DFT results

Hf4AuCuC2 (space group P-6m2) was studied in r²SCAN, where its unit cell volume (8 atoms) equals 126.1 Å³.

SnGeSe<sub>3</sub> (space group R-3) was studied in AM05, where its unit cell volume (hexagonal axes) equals 739.0 Å³, its number of formula units Z equals 6 and its volume per atom equals 24.63 Å³.

Within GGA-PBE, the scandium aluminum nitride ScAl<sub>2</sub>N<sub>3</sub> (space group I-4m2) is found to have a unit cell volume (12 atoms) of 142.7 Å³ and a volume per atom of 11.90 Å³.

Within r²SCAN, the thallium magnesium oxide Tl<sub>2</sub>Mg<sub>2</sub>O<sub>5</sub> (space group P6<sub>3</sub>/mmc) is found to have a unit cell volume (18 atoms) of 251.6 Å³.

NiPtAg<sub>6</sub>Cu<sub>8</sub> intermetallic (space group Pm) was studied in EAM (force field), where its unit cell volume equals 226.5 Å³, its number of formula units Z equals 1 and its volume per atom equals 14.16 Å³.

Within optB88-vdW, TeI<sub>3</sub> (space group Cm) is found to have a unit cell volume of 710.0 Å³ and a number of atoms in the cell of 16.

Within r²SCAN, LaY35UMo5O72 (space group P1) is found to have a unit cell volume (114 atoms) of 1560 Å³.

MoWNi (space group P3m1) was studied in r²SCAN, where its unit cell volume (Z = 1) equals 42.98 Å³ and its volume per atom equals 14.33 Å³.